Simulation summary

Mn$_3$Ni$_8$Sc (P3m1) / r2SCAN / resistivity times mean free path along worst axis 16.7 ×10⁻¹⁶ Ω m² / spin polarisation of current 66 %
N$_2$SiTi$_4$Zn (P$\bar{6}$m2) / r2SCAN / resistivity times mean free path along worst axis 49.9 ×10⁻¹⁶ Ω m²
V3CoRh2 (Cmmm) / r2SCAN / resistivity times mean free path along worst axis 16.3 ×10⁻¹⁶ Ω m²
CMoTa (P4/nmm) / r2SCAN / resistivity times mean free path along worst axis 9.23 ×10⁻¹⁶ Ω m²